Computed values

[PET-OMat-S (machine-learned potential)] Li2MgBeN2 (R3m): formation energy from the elements = -0.7 eV atom⁻¹
[HSE06 hybrid DFT] In2CaSiO6 (Cc, #9), 8 GPa: calculated direct band gap = 4.013 eV
[DD-RSH-CAM] alpha-GaN, tungsten interstitial (remark: further charges may be stable): (+5/+4) level relative to the valence band maximum = 0.66 eV, (+5/+4) level's depth below the conduction band minimum = 2.97 eV, (+4/+3) level relative to the valence band maximum = 1.74 eV, (+4/+3) level's depth below the conduction band minimum = 1.90 eV, (+3/+2) level relative to the valence band maximum = 1.84 eV, (+3/+2) level's depth below the conduction band minimum = 1.79 eV
[r²SCAN shifted to the HSE06 gap] Mg3Li2F8 (Cmce, #64): refractive index na at 589 nm = 1.36, b-axis refractive index at 589 nm = 1.35, index of refraction along c at a wavelength of 589 nm = 1.35